orthorhombic Sc₂BiTeO₈ (Cmmm)
functional: r2SCAN
elastic constant (C44): 79.0 GPa
elastic constant (C55): 85.5 GPa
elastic constant (C66): 36.8 GPa